Calculated properties

BaGdMnAsTe₂ (Cmcm) / DFT-r2SCAN / unit cell volume 741.1 Å³ / number of formula units Z 4